An oxygen-on-sulfur substitution (O_S) in CsDyS4 [P4/nbm] (at the chemical potential limit most favorable to the defect) was studied in r2SCAN+rVV10 with HSE06 band edges (remark: further charges may be stable), where its formation energy with the Fermi level at midgap equals 1.67 eV.
Ca vacancy in Ca5Ga2Sb6 [Pbam] (site 4g at 0.09 0.25 0, in the growth that favours it most) was studied in r2SCAN+rVV10 with HSE06 band edges (remark: further charges may be stable), where its formation energy with the Fermi level at midgap equals 1.04 eV.
Within r2SCAN with HSE06 band edges, a strontium monovacancy (v_Sr) in SrVO2(SeO3)F [Pbca] (at the chemical potential limit most favorable to the defect) is found to have a formation energy with the Fermi level at midgap of 2.45 eV.
Within r2SCAN with HSE06 band edges, interstitial lithium (Li_i) in Li4UO5 [I4/m] (at the chemical potential limit most favorable to the defect) is found to have a formation energy with the Fermi level at midgap of 0.12 eV.
Within r2SCAN+rVV10 with HSE06 band edges, a silicon-on-aluminum substitution (Si_Al) in ordered In0.5Al0.5Sb [P-4m2] (at the chemical potential limit most favorable to the defect) is found to have a formation energy with the Fermi level at midgap of 0.93 eV.
A selenium monovacancy (V_Se) in TlDySe2 [R-3m] (at the chemical potential limit most favorable to the defect) was studied in r2SCAN+rVV10 with HSE06 band edges (remark: further charges may be stable), where its formation energy with the Fermi level at midgap equals 2.59 eV.
Within r2SCAN+rVV10 with HSE06 band edges, a chlorine-on-sulfur substitution (Cl_S) in NbS3-I (Wyckoff 2i, x = 0.04, y = 0.13, z = 0.84, growth conditions giving the defect its lowest formation energy) is found to have a formation energy with the Fermi level at midgap of 1.16 eV.
Within r2SCAN with HSE06 band edges, N vacancy in Ca6GaN5 [P63/mcm] (site 4d at 1/3 2/3 0, in the growth that favours it most) (remark: further charges may be stable) is found to have a formation energy with the Fermi level at midgap of -0.23 eV.
Within r2SCAN with HSE06 band edges, a magnesium-on-aluminum substitution (Mg_Al) in kyanite (Al2SiO5) (Wyckoff 2i, x = 0.45, y = 0.7, z = 0.7, growth conditions giving the defect its lowest formation energy) (remark: further charges may be stable) is found to have a formation energy with the Fermi level at midgap of -0.51 eV.
Within r2SCAN with HSE06 band edges, S on Si's site in Ag2BeSiS4 [I-4] (in the growth that favours it most) is found to have a formation energy with the Fermi level at midgap of 2.43 eV.
Within r2SCAN with HSE06 band edges, Ce on Ga's site in Ga4TiO8 [C2/m] (site 4i at 0.24 0 0.64, in the growth that favours it most) (remark: further charges may be stable) is found to have a formation energy with the Fermi level at midgap of 1.07 eV.
U vacancy in Ba2CaUO6 [C2/m] (in the growth that favours it most) was studied in r2SCAN with HSE06 band edges (remark: further charges may be stable), where its formation energy with the Fermi level at midgap equals 6.47 eV.
Within r2SCAN with HSE06 band edges, a nitrogen-on-oxygen substitution (N_O) in SrTiO3 [R-3c] (at the chemical potential limit most favorable to the defect) (remark: further charges may be stable; By its imaginary polar vibration the perfect crystal would distort at 0 K, and these numbers are for the undistorted form) is found to have a formation energy with the Fermi level at midgap of 1.86 eV.
Within r2SCAN with HSE06 band edges, a nitrogen monovacancy (V_N) in Sr2(CN2)Cl2 [C2/m] (at the chemical potential limit most favorable to the defect) is found to have a formation energy with the Fermi level at midgap of 0.52 eV.
Within r2SCAN with HSE06 band edges, an oxygen monovacancy (V_O) in LuBiO3 [Pnma] (defect on 8d at 0.18, 0.56, 0.67, under the growth conditions where it forms most easily) (remark: further charges may be stable) is found to have a formation energy with the Fermi level at midgap of 2.46 eV.
Within r2SCAN+rVV10 with HSE06 band edges, F on Se's site in Cd2ZnSe2S [Cmc21] (in the growth that favours it most) is found to have a formation energy with the Fermi level at midgap of 0.81 eV.